First-principles data

Calculations on orthorhombic SrAg4Ga2 in Cmmm with r2SCAN yield an E_hull of 20 meV per atom, a cohesive energy of the solid of 2.95 eV/atom, a N(E_F) of 0.37 per eV per atom, a bare linear specific-heat coefficient γ_b of 6.16 mJ/(mol K²) and a mass per unit volume of 7.60 g/cm^3. Calculations on β-MgMoO4 in C2/m with r2SCAN yield a phonon entropy at 50 K of 9.0 J/(mol K), a phonon entropy at 100 K of 30.6 J/(mol K), a phonon entropy at 200 K of 78.0 J/(mol K), a phonon entropy at 298 K of 117.6 J/(mol K), a phonon entropy at 600 K of 204.0 J/(mol K) and a phonon entropy at 1000 K of 275.4 J/(mol K). In experiments on it, the standard entropy is 118.8 J/(mol K) (298 K).